Within AM05, ScTi2N3 (space group P-3m1) is found to have a theoretical electronic band gap of 0.00 eV.

Within rev-vdW-DF2, Sc4TeSe3Cl4 (space group Fmm2) is found to have an energy relative to the composition-weighted average of ScSeCl and ScTeCl in their Pmmn forms of 10.57 meV per atom.